Computed values

C18H12 (C2/c) by r²SCAN+rVV10 shifted to the HSE06 gap => direct-transition absorption onset at α = 1 × 10⁴ cm⁻¹ 3.21 eV, theoretical absorption threshold measured from the band-gap energy 0.12 eV, direct-transition absorption onset at α = 10 × 10⁴ cm⁻¹ 3.37 eV, α at 589 nm (direct transitions only) 0.00 per μm, limiting efficiency of a 0.5-micrometre-thick solar cell based on the direct absorption spectrum 2.6 %
C12H34Cl2N2O2 (P-1) by r²SCAN+rVV10 shifted to the HSE06 gap => direct-transition absorption onset at α = 1 × 10⁴ cm⁻¹ 7.16 eV, theoretical absorption threshold measured from the band-gap energy 0.12 eV, direct-transition absorption onset at α = 10 × 10⁴ cm⁻¹ 7.40 eV, α at 589 nm (direct transitions only) 0.00 per μm, limiting efficiency of a 0.5-micrometre-thick solar cell based on the direct absorption spectrum 0.0 %
GdGaO3 (gadolinium gallium oxide) (R-3c) by r²SCAN shifted to the HSE06 gap => direct-transition absorption onset at α = 1 × 10⁴ cm⁻¹ 5.85 eV, theoretical absorption threshold measured from the band-gap energy 0.01 eV, direct-transition absorption onset at α = 10 × 10⁴ cm⁻¹ 5.96 eV, α at 589 nm (direct transitions only) 0.00 per μm, limiting efficiency of a 0.5-micrometre-thick solar cell based on the direct absorption spectrum 0.0 %
C10H16Cl2N4O8 (P-1) by r²SCAN+rVV10 shifted to the HSE06 gap => direct-transition absorption onset at α = 1 × 10⁴ cm⁻¹ 6.06 eV, theoretical absorption threshold measured from the band-gap energy 0.06 eV, direct-transition absorption onset at α = 10 × 10⁴ cm⁻¹ 6.06 eV, α at 589 nm (direct transitions only) 0.00 per μm, limiting efficiency of a 0.5-micrometre-thick solar cell based on the direct absorption spectrum 0.0 %
SnB4S7 (Pmn21) by r²SCAN shifted to the HSE06 gap => direct-transition absorption onset at α = 1 × 10⁴ cm⁻¹ 3.43 eV, theoretical absorption threshold measured from the band-gap energy 0.41 eV, direct-transition absorption onset at α = 10 × 10⁴ cm⁻¹ 3.62 eV, α at 589 nm (direct transitions only) 0.00 per μm, limiting efficiency of a 0.5-micrometre-thick solar cell based on the direct absorption spectrum 1.6 %
ThSn2O6 (thorium tin oxide) (C2/m) by r²SCAN shifted to the HSE06 gap => direct-transition absorption onset at α = 1 × 10⁴ cm⁻¹ 4.77 eV, theoretical absorption threshold measured from the band-gap energy 0.21 eV, direct-transition absorption onset at α = 10 × 10⁴ cm⁻¹ 5.76 eV, α at 589 nm (direct transitions only) 0.00 per μm, limiting efficiency of a 0.5-micrometre-thick solar cell based on the direct absorption spectrum 0.0 %
C6H5F (P43212) by r²SCAN+rVV10 shifted to the HSE06 gap => direct-transition absorption onset at α = 1 × 10⁴ cm⁻¹ 5.39 eV, theoretical absorption threshold measured from the band-gap energy 0.04 eV, direct-transition absorption onset at α = 10 × 10⁴ cm⁻¹ 5.41 eV, α at 589 nm (direct transitions only) 0.00 per μm, limiting efficiency of a 0.5-micrometre-thick solar cell based on the direct absorption spectrum 0.0 %
Rb2KVF6 (rubidium potassium vanadium fluoride) (C2/m) by r²SCAN+U shifted to the HSE06 gap => direct-transition absorption onset at α = 1 × 10⁴ cm⁻¹ 7.57 eV, theoretical absorption threshold measured from the band-gap energy 3.89 eV, direct-transition absorption onset at α = 10 × 10⁴ cm⁻¹ 7.67 eV, α at 589 nm (direct transitions only) 0.00 per μm, limiting efficiency of a 0.5-micrometre-thick solar cell based on the direct absorption spectrum 0.1 %
RaCu3O4 (radium copper oxide) (Cmmm) by r²SCAN shifted to the HSE06 gap => direct-transition absorption onset at α = 1 × 10⁴ cm⁻¹ 2.97 eV, theoretical absorption threshold measured from the band-gap energy 0.19 eV, direct-transition absorption onset at α = 10 × 10⁴ cm⁻¹ 2.98 eV, α at 589 nm (direct transitions only) 0.00 per μm, limiting efficiency of a 0.5-micrometre-thick solar cell based on the direct absorption spectrum 4.6 %
BO20P5Sr6 (I-4c2) by r²SCAN shifted to the HSE06 gap => direct-transition absorption onset at α = 1 × 10⁴ cm⁻¹ 7.50 eV, theoretical absorption threshold measured from the band-gap energy 0.90 eV, direct-transition absorption onset at α = 10 × 10⁴ cm⁻¹ 8.70 eV, α at 589 nm (direct transitions only) 0.00 per μm, limiting efficiency of a 0.5-micrometre-thick solar cell based on the direct absorption spectrum 0.0 %
CsBi2Br7 (cesium bismuth bromide) (P-1) by r²SCAN+rVV10 shifted to the HSE06 gap => direct-transition absorption onset at α = 1 × 10⁴ cm⁻¹ 3.77 eV, theoretical absorption threshold measured from the band-gap energy 0.09 eV, direct-transition absorption onset at α = 10 × 10⁴ cm⁻¹ 3.84 eV, α at 589 nm (direct transitions only) 0.00 per μm, limiting efficiency of a 0.5-micrometre-thick solar cell based on the direct absorption spectrum 0.4 %
C18H20Cd2N10O12 (P-1) by r²SCAN+rVV10 shifted to the HSE06 gap => direct-transition absorption onset at α = 1 × 10⁴ cm⁻¹ 4.16 eV, theoretical absorption threshold measured from the band-gap energy 0.03 eV, direct-transition absorption onset at α = 10 × 10⁴ cm⁻¹ 4.63 eV, α at 589 nm (direct transitions only) 0.00 per μm, limiting efficiency of a 0.5-micrometre-thick solar cell based on the direct absorption spectrum 0.0 %
KBaUCl6 (potassium barium uranium chloride) (P-31c) by r²SCAN+U shifted to the HSE06 gap => direct-transition absorption onset at α = 1 × 10⁴ cm⁻¹ 3.22 eV, theoretical absorption threshold measured from the band-gap energy 0.01 eV, direct-transition absorption onset at α = 10 × 10⁴ cm⁻¹ 3.58 eV, α at 589 nm (direct transitions only) 0.00 per μm, limiting efficiency of a 0.5-micrometre-thick solar cell based on the direct absorption spectrum 2.4 %
SrZnO2 (strontium zinc oxide) (Pna21) by r²SCAN shifted to the HSE06 gap => direct-transition absorption onset at α = 1 × 10⁴ cm⁻¹ 3.69 eV, theoretical absorption threshold measured from the band-gap energy 0.06 eV, direct-transition absorption onset at α = 10 × 10⁴ cm⁻¹ 4.52 eV, α at 589 nm (direct transitions only) 0.00 per μm, limiting efficiency of a 0.5-micrometre-thick solar cell based on the direct absorption spectrum 0.6 %
BaSrFe4O8 (P-31m) by r²SCAN+U shifted to the HSE06 gap => direct-transition absorption onset at α = 1 × 10⁴ cm⁻¹ 4.76 eV, theoretical absorption threshold measured from the band-gap energy 0.01 eV, direct-transition absorption onset at α = 10 × 10⁴ cm⁻¹ 4.83 eV, α at 589 nm (direct transitions only) 0.00 per μm, limiting efficiency of a 0.5-micrometre-thick solar cell based on the direct absorption spectrum 0.0 %
Eu6O12Se (R-3) by r²SCAN shifted to the HSE06 gap => direct-transition absorption onset at α = 1 × 10⁴ cm⁻¹ 3.16 eV, theoretical absorption threshold measured from the band-gap energy 0.10 eV, direct-transition absorption onset at α = 10 × 10⁴ cm⁻¹ 3.20 eV, α at 589 nm (direct transitions only) 0.00 per μm, limiting efficiency of a 0.5-micrometre-thick solar cell based on the direct absorption spectrum 3.1 %
CsSmSiS4 (P212121) by r²SCAN+rVV10 shifted to the HSE06 gap (remark: 4f levels left out) => direct-transition absorption onset at α = 1 × 10⁴ cm⁻¹ 4.04 eV, theoretical absorption threshold measured from the band-gap energy 0.22 eV, direct-transition absorption onset at α = 10 × 10⁴ cm⁻¹ 4.43 eV, α at 589 nm (direct transitions only) 0.00 per μm, limiting efficiency of a 0.5-micrometre-thick solar cell based on the direct absorption spectrum 0.1 %
Cs3LaN18 (P-1) by r²SCAN shifted to the HSE06 gap => direct-transition absorption onset at α = 1 × 10⁴ cm⁻¹ 5.09 eV, theoretical absorption threshold measured from the band-gap energy 0.06 eV, direct-transition absorption onset at α = 10 × 10⁴ cm⁻¹ 5.20 eV, α at 589 nm (direct transitions only) 0.00 per μm, limiting efficiency of a 0.5-micrometre-thick solar cell based on the direct absorption spectrum 0.0 %
CsAgCu2S2 (cesium silver copper sulfide) (C2/m) by r²SCAN+rVV10 shifted to the HSE06 gap => direct-transition absorption onset at α = 1 × 10⁴ cm⁻¹ 3.01 eV, theoretical absorption threshold measured from the band-gap energy 0.36 eV, direct-transition absorption onset at α = 10 × 10⁴ cm⁻¹ 3.14 eV, α at 589 nm (direct transitions only) 0.00 per μm, limiting efficiency of a 0.5-micrometre-thick solar cell based on the direct absorption spectrum 3.8 %
Rb2Be(SO4)2·2H2O (P21/c) by r²SCAN shifted to the HSE06 gap => direct-transition absorption onset at α = 1 × 10⁴ cm⁻¹ 8.46 eV, theoretical absorption threshold measured from the band-gap energy 1.46 eV, direct-transition absorption onset at α = 10 × 10⁴ cm⁻¹ 9.36 eV, α at 589 nm (direct transitions only) 0.00 per μm, limiting efficiency of a 0.5-micrometre-thick solar cell based on the direct absorption spectrum 0.0 %
orthorhombic AgCl2Cs by r²SCAN+rVV10 shifted to the HSE06 gap => direct-transition absorption onset at α = 1 × 10⁴ cm⁻¹ 4.35 eV, theoretical absorption threshold measured from the band-gap energy 0.56 eV, direct-transition absorption onset at α = 10 × 10⁴ cm⁻¹ 5.54 eV, α at 589 nm (direct transitions only) 0.00 per μm, limiting efficiency of a 0.5-micrometre-thick solar cell based on the direct absorption spectrum 0.0 %
Ba2Sr3CaS6 (barium strontium calcium sulfide) (C2/m) by r²SCAN+rVV10 shifted to the HSE06 gap => direct-transition absorption onset at α = 1 × 10⁴ cm⁻¹ 3.63 eV, theoretical absorption threshold measured from the band-gap energy 0.35 eV, direct-transition absorption onset at α = 10 × 10⁴ cm⁻¹ 3.87 eV, α at 589 nm (direct transitions only) 0.00 per μm, limiting efficiency of a 0.5-micrometre-thick solar cell based on the direct absorption spectrum 0.7 %
RbPaTiO5 (rubidium protactinium titanium oxide) (C2/c) by r²SCAN shifted to the HSE06 gap => direct-transition absorption onset at α = 1 × 10⁴ cm⁻¹ 5.42 eV, theoretical absorption threshold measured from the band-gap energy 0.28 eV, direct-transition absorption onset at α = 10 × 10⁴ cm⁻¹ 5.70 eV, α at 589 nm (direct transitions only) 0.00 per μm, limiting efficiency of a 0.5-micrometre-thick solar cell based on the direct absorption spectrum 0.0 %
B3H3O14Zn8 (R32) by r²SCAN shifted to the HSE06 gap => direct-transition absorption onset at α = 1 × 10⁴ cm⁻¹ 4.58 eV, theoretical absorption threshold measured from the band-gap energy 0.16 eV, direct-transition absorption onset at α = 10 × 10⁴ cm⁻¹ 6.41 eV, α at 589 nm (direct transitions only) 0.00 per μm, limiting efficiency of a 0.5-micrometre-thick solar cell based on the direct absorption spectrum 0.0 %
C24H36CoN2O8 (P1) by r²SCAN+rVV10 shifted to the HSE06 gap => direct-transition absorption onset at α = 1 × 10⁴ cm⁻¹ 6.40 eV, theoretical absorption threshold measured from the band-gap energy 1.88 eV, direct-transition absorption onset at α = 10 × 10⁴ cm⁻¹ 7.73 eV, α at 589 nm (direct transitions only) 0.00 per μm, limiting efficiency of a 0.5-micrometre-thick solar cell based on the direct absorption spectrum 0.0 %
SrPdO3 (strontium palladium oxide) (P63mc) by r²SCAN shifted to the HSE06 gap => direct-transition absorption onset at α = 1 × 10⁴ cm⁻¹ 3.88 eV, theoretical absorption threshold measured from the band-gap energy 0.60 eV, direct-transition absorption onset at α = 10 × 10⁴ cm⁻¹ 4.00 eV, α at 589 nm (direct transitions only) 0.00 per μm, limiting efficiency of a 0.5-micrometre-thick solar cell based on the direct absorption spectrum 0.3 %
Pb2UCl8 (lead uranium chloride) (C2/m) by r²SCAN+rVV10 shifted to the HSE06 gap => direct-transition absorption onset at α = 1 × 10⁴ cm⁻¹ 3.41 eV, direct-transition absorption onset at α = 10 × 10⁴ cm⁻¹ 5.25 eV, α at 589 nm (direct transitions only) 0.00 per μm, limiting efficiency of a 0.5-micrometre-thick solar cell based on the direct absorption spectrum 0.7 %
LiBaBiCl6 (lithium barium bismuth chloride) (P312) by r²SCAN shifted to the HSE06 gap+SOC => direct-transition absorption onset at α = 1 × 10⁴ cm⁻¹ 3.73 eV, theoretical absorption threshold measured from the band-gap energy 0.01 eV, direct-transition absorption onset at α = 10 × 10⁴ cm⁻¹ 3.87 eV, α at 589 nm (direct transitions only) 0.00 per μm, limiting efficiency of a 0.5-micrometre-thick solar cell based on the direct absorption spectrum 0.5 %
Li4MgO6Po (C2) by r²SCAN shifted to the HSE06 gap => direct-transition absorption onset at α = 1 × 10⁴ cm⁻¹ 3.67 eV, theoretical absorption threshold measured from the band-gap energy 0.21 eV, direct-transition absorption onset at α = 10 × 10⁴ cm⁻¹ 3.96 eV, α at 589 nm (direct transitions only) 0.00 per μm, limiting efficiency of a 0.5-micrometre-thick solar cell based on the direct absorption spectrum 0.6 %
RbTlY2S4 (rubidium thallium yttrium sulfide) (P-6m2) by r²SCAN+rVV10 shifted to the HSE06 gap => direct-transition absorption onset at α = 1 × 10⁴ cm⁻¹ 3.67 eV, theoretical absorption threshold measured from the band-gap energy 0.87 eV, direct-transition absorption onset at α = 10 × 10⁴ cm⁻¹ 3.91 eV, α at 589 nm (direct transitions only) 0.00 per μm, limiting efficiency of a 0.5-micrometre-thick solar cell based on the direct absorption spectrum 0.5 %
Cs3S4Sb (Pnma) by r²SCAN+rVV10 shifted to the HSE06 gap => direct-transition absorption onset at α = 1 × 10⁴ cm⁻¹ 3.63 eV, theoretical absorption threshold measured from the band-gap energy 0.21 eV, direct-transition absorption onset at α = 10 × 10⁴ cm⁻¹ 3.78 eV, α at 589 nm (direct transitions only) 0.00 per μm, limiting efficiency of a 0.5-micrometre-thick solar cell based on the direct absorption spectrum 0.8 %
BrCl4Rb (P-1) by r²SCAN+rVV10 shifted to the HSE06 gap => direct-transition absorption onset at α = 1 × 10⁴ cm⁻¹ 3.21 eV, theoretical absorption threshold measured from the band-gap energy 0.15 eV, direct-transition absorption onset at α = 10 × 10⁴ cm⁻¹ 3.36 eV, α at 589 nm (direct transitions only) 0.00 per μm, limiting efficiency of a 0.5-micrometre-thick solar cell based on the direct absorption spectrum 2.9 %